First-principles data

* PdPtAuH (space group I4mm): DFT (PBEsol) ω_log 18.5 meV, λep⟨(ħω)²⟩ 358 meV²
* LaTh2Sb3 (space group P-3m1): DFT (PBEsol) ω_log 10.7 meV, λep⟨(ħω)²⟩ 39 meV²
* PdH (space group R3m): r2SCAN meta-GGA ω_log 30.2 meV, London magnetic penetration depth of the defect-free crystal from r2SCAN 44 nm, intrinsic coherence length ξ0 from r²SCAN 14 nm, relative width of the superconducting gap distribution on the Fermi surface (r2SCAN functional) 52 %, electron–phonon coupling constant times mean square phonon energy in r2SCAN 2061 meV²
* La4N3 (space group Pm-3m): DFT (PBEsol) ω_log 18.3 meV, intrinsic London penetration depth 63 nm, coherence length ξ of the defect-free superconductor 170 nm, relative width of the superconducting gap distribution on the Fermi surface 98 %, λep⟨(ħω)²⟩ 313 meV²
* Cu2ScS4 (space group P-3m1): DFT (PBEsol) ω_log 18.6 meV, λep⟨(ħω)²⟩ 122 meV²
* BaPtSi3 (space group I4mm): DFT (PBEsol) ω_log 21.8 meV, intrinsic London penetration depth 52 nm, coherence length ξ of the defect-free superconductor 613 nm, relative width of the superconducting gap distribution on the Fermi surface 48 %, λep⟨(ħω)²⟩ 332 meV²
* ZrNb6 (space group I4/mmm): DFT (PBEsol) ω_log 11.5 meV, intrinsic London penetration depth 49 nm, coherence length ξ of the defect-free superconductor 9 nm, relative width of the superconducting gap distribution on the Fermi surface 19 %, λep⟨(ħω)²⟩ 378 meV²
* RaBaAu (space group R3m): DFT (PBEsol) ω_log 4.9 meV, λep⟨(ħω)²⟩ 12 meV²
* Sc3AlO (space group Pm-3m): r2SCAN meta-GGA ω_log 25.2 meV, London magnetic penetration depth of the defect-free crystal from r2SCAN 63 nm, intrinsic coherence length ξ0 from r²SCAN 684 nm, electron–phonon coupling constant times mean square phonon energy in r2SCAN 368 meV²
* ZrBeSi (space group P6_3/mmc): r2SCAN meta-GGA ω_log 30.1 meV, electron–phonon coupling constant times mean square phonon energy in r2SCAN 169 meV²
* Pt2HfAl (space group P6_3/mmc): DFT (PBEsol) ω_log 15.4 meV, λep⟨(ħω)²⟩ 131 meV²